Calculated properties

crystal	space group	theory	density ρ [g/cc]	cohesive energy (E_coh) [eV per atom]	density of states at the Fermi level [per eV per atom]
barium palladium arsenide BaPd3As2	#191	r2SCAN meta-GGA	8.26	3.98	0.49